chalcopyrite Ga2SbAs(110) surface / the study of adsorption in HSE06+D4 (starting from r²SCAN+rVV10's structures) / energy of adsorption of oxygen from D4-corrected HSE06 0.82 eV / energy of adsorption of sulfur from D4-corrected HSE06 -0.45 eV / HSE06-D4 adsorption energy of O relative to that of S 1.27 eV